Computed values

amorphous Ti28W28Co27N17 by r²SCAN (remark: a learned potential made the glass) -> material density 10.7 g cm⁻³
amorphous Co60Zr15B5P20 alloy (at.%) by r²SCAN (remark: a learned potential made the glass) -> material density 7.55 g cm⁻³